Simulation summary

According to MACE-MPA-0 (machine-learned potential), InGaTeS [#46] (remark: doubtful: the cell and its end members may not have kept one structure) has a ΔE_mix vs. I4/mcm InGaTe₂ and I4/mcm InGaS₂ of 14.15 meV atom⁻¹.